1. La6N4SO (C2/m, No. 12): r2SCAN meta-GGA unit cell volume (24 atoms) 467.6 Å³
2. Heusler TiMnCo2: r2SCAN meta-GGA volume of the conventional unit cell (Z = 4) 200.0 Å³, volume per atom 12.50 Å³
3. RhAl (rhodium aluminide) (P2_13, No. 198): r2SCAN-L unit cell volume (Z = 4) 111.0 Å³
4. intermetallic Cu4In3Sn3 (P3m1, No. 156): MACE-MPA-0 (machine-learned potential) volume of the conventional unit cell 210.8 Å³, number of atoms in the cell 10
5. BaPdAg2Ga4 (R-3m): MACE-MPA-0 (machine-learned potential) unit cell volume (hexagonal axes) 509.8 Å³, number of atoms in the cell 24
6. ruthenium silicide Ru7Si4 (P-6m2, No. 187): MACE-MPA-0 (machine-learned potential) unit cell volume 155.0 Å³, number of formula units Z 1
7. BaTiO3 (barium titanate) (P6_3/mmc, No. 194): DFT (PBE) conventional cell volume (10 atoms) 150.9 Å³
8. silver platinum fluoride Ag2PtF6 (R-3, No. 148): r2SCAN+rVV10 conventional cell volume (hexagonal axes, 27 atoms) 365.9 Å³, volume per atom 13.55 Å³
9. nickel mercury carbide Ni3HgC (Pm-3m, No. 221): PET-OMat-S (machine-learned potential) cell volume V (5 atoms) 58.06 Å³
10. TaNbC2 (Pmm2): PET-OMAD-S (machine-learned potential) unit cell volume (4 atoms) 45.31 Å³, volume per atom 11.33 Å³
11. intermetallic TaCoIr (Pmm2, No. 25): MACE-MPA-0 (machine-learned potential) unit-cell volume (12 atoms) 170.8 Å³
12. Nb2AsP (Imm2): PET-OMAD-S (machine-learned potential) cell volume V 131.1 Å³, number of formula units Z 2, volume per atom 16.39 Å³